Computed values

Br₆Cs₂CuSb (Fm-3m, cubic)
functional: r2SCAN+rVV10
average volume per atom: 32.0 A^3/atom

B₃₆CCa₃Si₉ (R3m, rhombohedral)
functional: DFT-r2SCAN
⟨V_Bader⟩(Ca): 11.9 Å3
⟨V_Bader⟩(Si): 13.0 Å3
⟨V_Bader⟩(B): 9.0 Å3
⟨V_Bader⟩(C): 14.7 Å3

MnNa₆O₄ (P6₃mc, hexagonal)
functional: r2SCAN+U
average spin moment per Mn atom including induced moments: 5 Bohr magnetons

La₂Rh₄Sb₃Zr (P-4m2, tetragonal)
functional: DFT-r2SCAN
elastic tensor component C11: 155 GPa
elastic tensor component C12: 66.1 GPa
elastic tensor component C13: 112 GPa
elastic tensor component C33: 158 GPa
elastic tensor component C44: 25.8 GPa
elastic tensor component C66: 40.1 GPa

AuBa₂Ga₇ (P4mm, tetragonal)
functional: DFT-r2SCAN
bare plasma frequency ωpl: 4.29 eV
root mean square (RMS) electron velocity on the Fermi surface: 6.98 ×10⁵ m/s
ρ0 × λ: 19.7 ×10⁻¹⁶ Ω m²
minimum plasma frequency: 2.88 eV
largest principal value of ωp: 4.84 eV
ρλ along the most favorable axis: 15.4 ×10⁻¹⁶ Ω m²

Ni₃Rh₃Ta₂ (Pmmm, orthorhombic)
functional: DFT-r2SCAN
free-carrier plasma energy without interband screening: 3.30 eV
lowest bare plasma energy over all polarisations: 2.87 eV
lowest bulk plasmon energy: 9.60 eV
percentage of solar radiation absorbed by an opaque slab: 40 %
T_lum (film thickness 10 nm): 9 %
spectral extent of optical hyperbolicity: 0.00 eV

bismuth manganite (P2₁/c, monoclinic)
functional: DFT-HSE06
magnitude of the largest Mn magnetic moment within atomic spheres: 3.41 Bohr magnetons
observed: BiMnO3 (monoclinic perovskite, C2): ordered moment = 3.2 μB (for Mn, 20 K, neutron powder diffraction)

Ca₂O₈Si₃ (C2/m, monoclinic), cell parameters taken from Ca₂Ge₃O₈
functional: DFT-PBEsol
lowest q = 0 optical phonon frequency ν_opt (minus sign if imaginary): -165.4 cm⁻¹
⟨ε∞⟩: 3.368
direction-averaged n(0): 1.835

AlCrGa₂Ru₄ (I4mm, tetragonal), double counting: fixed, kelvin: 600
functional: PBEsol+DMFT at 600 K with a fixed double counting
magnetic-ion character at the poorer band edge in DMFT, set to 0 if gapless or if a wide band determines the gap: 0.00 %

PdTi₂Zn₅ (I4/mmm, tetragonal)
functional: DFT-r2SCAN
EFG Vzz (Ti): 1.29 ×10²¹ V/m²
EFG asymmetry parameter η at the Ti site: 0.00
magnitude of the Ti quadrupole coupling constant: 7.72 MHz
highest NQR transition frequency for Ti: 1.66 MHz
EFG Vzz (Pd): -2.33 ×10²¹ V/m²
EFG asymmetry parameter η at the Pd site: 0.00

Zr8Pd3Zn (P4/mmm)
functional: DFT-r2SCAN
free-carrier plasma energy without interband screening: 3.65 eV
lowest bare plasma energy over all polarisations: 2.78 eV
lowest bulk plasmon energy: 13.19 eV
localized surface plasmon resonance quality factor −ε1/ε2 at 633 nm: 0.15
percentage of solar radiation absorbed by an opaque slab: 39 %
T_lum (film thickness 10 nm): 18 %

Bi2MgS4 (C2/m), electrons
functional: HSE06+SOC
Seebeck coefficient α for a doping density of 1e+18/cm³ at 900 K: -645 μV K⁻¹
Seebeck coefficient α for a doping density of 1e+19/cm³ at 900 K: -446 μV K⁻¹
Seebeck coefficient α for a doping density of 1e+20/cm³ at 900 K: -249 μV K⁻¹
Seebeck coefficient α for a doping density of 1e+21/cm³ at 900 K: -76 μV K⁻¹